{"formula": "BaGaSnH", "sg": "P3m1", "xc": "r²SCAN", "ΔH_f [eV per atom]": -0.62}
{"formula": "orthorhombic ScHIBr", "sg": "No. 36", "xc": "HSE06+D3", "ΔH_f [eV per atom]": -1.35}
{"formula": "orthorhombic K2PtH3", "sg": "No. 65", "xc": "r²SCAN", "ΔH_f [eV per atom]": -0.43}
{"formula": "rhombohedral Zr2MnCo4Sn", "sg": "No. 166", "xc": "r²SCAN", "ΔH_f [eV per atom]": -0.34}
{"formula": "CeRuP", "sg": "I41md", "xc": "r²SCAN", "ΔH_f [eV per atom]": -1.09}
{"formula": "trigonal Na2Pd2Sn", "sg": "No. 164", "xc": "r²SCAN", "ΔH_f [eV per atom]": -0.34}
{"formula": "cubic Mn4Pt3ThO12", "sg": "No. 204", "xc": "r²SCAN", "ΔH_f [eV per atom]": -1.82}
{"formula": "Ba2SrWO6", "sg": "R-3", "xc": "r²SCAN+rVV10", "ΔH_f [eV per atom]": -3.06}